orthorhombic TaMnNiPt in #47 by r2SCAN => volume 13.8 Å³/atom
monoclinic Mg₄SnS₆ in #9 by r2SCAN => volume 23.2 Å³/atom
tetragonal TaWNi₁₄ in #123 by r2SCAN => volume 11.2 Å³/atom
monoclinic K₂Sn₂S₅ in #15 by HSE06 => volume 27.2 Å³/atom
ScAuGa2 in P4/mmm by r2SCAN => volume 17.3 Å³/atom
rhombohedral ordered Cd₀.₂Hg₀.₈Se₀.₂Te₀.₈ in #160 by optB88-vdW => volume 36.1 Å³/atom
cubic VRu₂Si in #225 by r2SCAN (remark: not the ground state) => volume 12.8 Å³/atom
W4ReN3 in P3m1 by r2SCAN => volume 11.5 Å³/atom